DFT results

We ran HSE06 on Cu2CdSiSe4 (space group #31) and found that its lattice contribution to the a-axis thermal conductivity at room temperature (HSE06 + BTE) is 3.16 W/m·K, its lattice thermal conductivity κ_b at room temperature from HSE06 BTE calculations is 2.30 W/m·K, its phonon thermal conductivity along c at room temperature from Boltzmann transport calculations with the HSE06 hybrid functional is 3.28 W/m·K, its phonon mean free path at 50% cumulative lattice thermal conductivity at room temperature (BTE, HSE06) is 131.4 nm, its κ_L,avg (300 K, isotopically pure, BTE, HSE06) is 2.95 W/m·K and its HSE06-BTE ratio of four-phonon to total scattering for heat-conducting modes at room temperature is 13.7 %.
We ran HSE06 on Ca2Sn3O8 (space group C2/m) and found that its lattice contribution to the a-axis thermal conductivity at room temperature (HSE06 + BTE) is 7.86 W/m·K, its lattice thermal conductivity κ_b at room temperature from HSE06 BTE calculations is 11.16 W/m·K, its phonon thermal conductivity along c at room temperature from Boltzmann transport calculations with the HSE06 hybrid functional is 12.58 W/m·K, its phonon mean free path at 50% cumulative lattice thermal conductivity at room temperature (BTE, HSE06) is 64.9 nm, its κ_L,avg (300 K, isotopically pure, BTE, HSE06) is 10.41 W/m·K and its HSE06-BTE ratio of four-phonon to total scattering for heat-conducting modes at room temperature is 3.2 %.
When La2MgGeO6 (space group R-3) is calculated with HSE06, the lattice contribution to the a-axis thermal conductivity at room temperature (HSE06 + BTE) is 2.16 W/m·K, the lattice thermal conductivity κ_b at room temperature from HSE06 BTE calculations is 2.16 W/m·K, the phonon thermal conductivity along c at room temperature from Boltzmann transport calculations with the HSE06 hybrid functional is 2.99 W/m·K, the phonon mean free path at 50% cumulative lattice thermal conductivity at room temperature (BTE, HSE06) is 2.7 nm, the κ_L,avg (300 K, isotopically pure, BTE, HSE06) is 2.47 W/m·K and the HSE06-BTE ratio of four-phonon to total scattering for heat-conducting modes at room temperature is 20.4 %.
When MoTe2O7 (space group #14) is calculated with HSE06, the lattice contribution to the a-axis thermal conductivity at room temperature (HSE06 + BTE) is 1.26 W/m·K, the lattice thermal conductivity κ_b at room temperature from HSE06 BTE calculations is 1.22 W/m·K, the phonon thermal conductivity along c at room temperature from Boltzmann transport calculations with the HSE06 hybrid functional is 1.49 W/m·K, the phonon mean free path at 50% cumulative lattice thermal conductivity at room temperature (BTE, HSE06) is 23.3 nm, the κ_L,avg (300 K, isotopically pure, BTE, HSE06) is 1.34 W/m·K and the HSE06-BTE ratio of four-phonon to total scattering for heat-conducting modes at room temperature is 13.3 %.
We ran HSE06 on CuPt-ordered Ga0.5Al0.5As (space group #160) and found that its lattice contribution to the a-axis thermal conductivity at room temperature (HSE06 + BTE) is 46.44 W/m·K, its lattice thermal conductivity κ_b at room temperature from HSE06 BTE calculations is 46.44 W/m·K, its phonon thermal conductivity along c at room temperature from Boltzmann transport calculations with the HSE06 hybrid functional is 39.24 W/m·K, its phonon mean free path at 50% cumulative lattice thermal conductivity at room temperature (BTE, HSE06) is 211.6 nm, its κ_L,avg (300 K, isotopically pure, BTE, HSE06) is 44.87 W/m·K and its HSE06-BTE ratio of four-phonon to total scattering for heat-conducting modes at room temperature is 9.8 %. Experimentally, Ga0.5Al0.5As (alloy, F-43m) has a thermal conductivity of 11 W/(m K) (alloy).
When GaAl2N3 (space group #8) is calculated with HSE06, the lattice contribution to the a-axis thermal conductivity at room temperature (HSE06 + BTE) is 110.46 W/m·K, the lattice thermal conductivity κ_b at room temperature from HSE06 BTE calculations is 155.13 W/m·K, the phonon thermal conductivity along c at room temperature from Boltzmann transport calculations with the HSE06 hybrid functional is 116.18 W/m·K, the phonon mean free path at 50% cumulative lattice thermal conductivity at room temperature (BTE, HSE06) is 616.3 nm, the κ_L,avg (300 K, isotopically pure, BTE, HSE06) is 134.64 W/m·K and the HSE06-BTE ratio of four-phonon to total scattering for heat-conducting modes at room temperature is 1.9 %.